| Crystal | Symmetry | Functional | 400–700 nm absorption cross section per volume of a sphere in water in the small-particle limit [μm²/μm³] | 700–1350 nm absorption cross section per volume of a sphere in water in the small-particle limit [μm²/μm³] |
|---|---|---|---|---|
| Al1 Cr1 Pa1 | C2/m, monoclinic | DFT (r2SCAN) | 11 | 3.6 |
| Mg5Bi2 | C2/c | r²SCAN+rVV10 | 11 | 3.7 |
| Ho5 In3 | P63/mcm, hexagonal | DFT (r2SCAN) | 24 | 6.1 |
| Y3AuGa12 | P4/mmm | DFT (r2SCAN) | 8.8 | 2.7 |
| In1 Pt2 Sn1 Sr1 | P21/m, monoclinic | DFT (r2SCAN) | 28 | 4.8 |
| Sr2FeMoO6 | C2/m | r²SCAN+U | 1.8 | 8.6 |
| B1 Ca2 Ir2 Sn2 | C2/m, monoclinic | DFT (r2SCAN) | 18 | 7.3 |
| Ga8 Ni1 Sc2 | P4/mmm, tetragonal | DFT (r2SCAN) | 10 | 4.2 |
| Ir1 Mg6 Zn1 | I4/mmm, tetragonal | DFT (r2SCAN) | 13 | 3.5 |
| Ga1 Mg1 Sr2 | P4/mmm, tetragonal | DFT (r2SCAN) | 35 | 6.8 |
| Ca1 P2 Pt1 | P2/m, monoclinic | DFT (r2SCAN) | 11 | 2.5 |
| Ag3 Al2 Zn2 | P-1, triclinic | DFT (r2SCAN) | 9.2 | 2.5 |
| MgBi2 | Cmcm | r²SCAN+rVV10 | 13 | 3.2 |
| Al1 Co4 Se8 | F-43m, cubic | DFT (r2SCAN) | 16 | 4.7 |
| Cu2 Ru1 Sc1 | P4/mmm, tetragonal | DFT (r2SCAN) | 11 | 3.2 |
| Ag4 Y1 Zn1 | C2/m, monoclinic | DFT (r2SCAN) | 21 | 4.9 |
| Ru2ZnAl3 | P4/mmm | DFT (r2SCAN) | 15 | 6.8 |
| Al3 La2 Pd1 | P63/mmc, hexagonal | DFT (r2SCAN) | 15 | 4.7 |
| Ir1 Pt1 Si4 Y2 | Amm2, orthorhombic | DFT (r2SCAN) | 19 | 6.7 |
| Co2 Mo1 Nb2 Ta1 | Fmm2, orthorhombic | DFT (r2SCAN) | 9.9 | 3.2 |
| Ir3In7 | Im-3m | DFT (r2SCAN) | 12 | 9.6 |
| Co1 Cr1 Fe1 Si1 | F-43m, cubic | DFT (r2SCAN) | 6.0 | 4.2 |
| Ba4 In3 Pt2 | C2/m, monoclinic | DFT (r2SCAN) | 27 | 6.6 |
| Ba2 Ir3 Pd1 Sn4 | P-4m2, tetragonal | DFT (r2SCAN) | 26 | 6.5 |